According to HSE06, Sn3Ti2S4Se6 (P3m1) has a calculated band gap of 0.45 eV.